Computed values

| Crystal | Space group | Functional | Volume of the unit cell [Å³] | Number of formula units Z |
|---|---|---|---|---|
| Ag<sub>3</sub>ScY<sub>2</sub>S<sub>6</sub> | P31m, trigonal | SevenNet-0+D3(BJ) (machine-learned potential) | 262.6 | 1 |